Formula; Space group; Functional; Bulk modulus [GPa]
Ta4Mo3Rh; Pmmm; DFT (r2SCAN); 245